Crystal, Space group, Case, Method, Result
Fd-3m Ca2Ta2O7(110) on P-3m1 Ba3MgNb2O9(11-20), -, -, r²SCAN+rVV10, work of separation W_sep 1.33 J/m²; minimum distance across the interface d_min 1.88 Å; interfacial dipole 0.229 eV
Cr1 Nb2 Rh1, "P4/mmm, No. 123", -, r²SCAN, C11 321 GPa; C12 173 GPa; C13 176 GPa; C33 335 GPa; C44 55.7 GPa; C66 53.6 GPa
Ir2 Mo1 Ta1, "P4/mmm, No. 123", -, r²SCAN, Ta 5d partial density of states at the Fermi level per eV per Ta atom 0.54; Mo 4d partial density of states at the Fermi level per eV per Mo atom 1.10; Ir 5d partial density of states at the Fermi level per eV per Ir atom 0.44
FeNiCu, P4/nmm, -, r²SCAN, Fe 3d partial density of states at the Fermi level per eV per Fe atom 0.79; Ni 3d partial density of states at the Fermi level per eV per Ni atom 0.92; Cu 3d partial density of states at the Fermi level per eV per Cu atom 0.17
Al3 Bi2 Ga1 Sb2, "Fmm2, No. 42", -2% uniaxial strain along [010], PET-OMat-S (machine-learned potential), lowest zone-center optical phonon frequency (negative if imaginary) 49.65 1/cm
F5 K2 Pd1 Rb1, "P4/mbm, No. 127", "(110) slab, terminated by half a layer of Rb₂F₂ over K, from the bulk band edges", r²SCAN, surface electron affinity 2.83 eV
Cu6SnWSe4S4, Imm2, +1.6% biaxial strain in the (010) plane, HSE06, lowest zone-center optical phonon frequency (negative if imaginary) 50.70 1/cm
Li3 Pb2 S6 U1, "C2/m, No. 12", -, HSE06, theoretical direct band gap 2.06 eV
S1 Sc2 Te1, "P6₃/mmc, No. 194", -, r²SCAN, shear modulus 51.2 GPa; modulus of elasticity 128 GPa; Poisson's coefficient ν 0.25; theoretical density 4.93 g/cm3; K 86.5 GPa; universal anisotropy index A^U 0.45
BeCN2, I-42d, +1.5% biaxial strain in the (001) plane, PET-MAD-S 1.6 (machine-learned potential), strain energy E_s 1.483 meV/atom; average of the two in-plane principal stresses (tension taken as positive) 1.641 GPa
Fe1 Pd4 Zn1, "P4/mmm, No. 123", -, r²SCAN, plasma frequency ω_p 5.56 eV; rms Fermi velocity ⟨v_F²⟩^(1/2) 6.69 ×10⁵ m/s; λ × ρ_0 11.4 ×10⁻¹⁶ Ω m²; min. plasma freq. 4.82 eV; plasma frequency along the direction where it is highest 5.90 eV; resistivity–mean free path product along the best axis 10.2 ×10⁻¹⁶ Ω m²
Hf1 O9 V3, "Cc, No. 9", -, r²SCAN+U and HSE06, max. polar LO freq. 1026 1/cm